CuGaTeS (I2_12_12_1) was studied in r2SCAN shifted to the HSE06 gap, where its calculated E_onset − Eg equals 0.10 eV, its direct absorption onset at α = 10 μm⁻¹ equals 2.37 eV, its 589 nm absorption coefficient due to k-conserving transitions equals 5.4 per μm and its ideal solar conversion efficiency of a 0.5 micron thick PV cell without phonon-assisted absorption equals 30.4 %.
Within r2SCAN, ZrCo6Ga6 (Immm) is found to have a V/N of 13.3 Å³/atom.
Sc6C3S (P2_1/m) was studied in r2SCAN, where its number of electrons per f.u. not assigned to any atom equals 0.64.
A Cs vacancy defect in Cs3Pr2PmS6 (C2/m) (4g (0, 0.33, 0)) was studied in r2SCAN+rVV10 with HSE06 band edges (remark: further charges may be stable), where its no. of unpaired electrons for defect charge 0 equals 1 and its no. of unpaired electrons for defect charge -1 equals 0.00.